With r2SCAN+rVV10, we obtain for Ag6Be3Sn2MoTe11Cl (space group Cm) (remark: the magnetic order is undecided) a magnetic moment of 2.9 μB per formula unit.